Q: What does r2SCAN+rVV10 give for Nb2 Pd1 S6 (C2/m, monoclinic)?
A: The volume of the conventional unit cell is 350.0 Å³ and the number of atoms in the cell is 18.